Computed values

rev-vdW-DF2 predicts that a two-dimensional structure of monoclinic ordered Hf0.6Zr0.4S1.2Te0.8 [Cm] (2 layers) has a calculated band gap of 0.00 eV.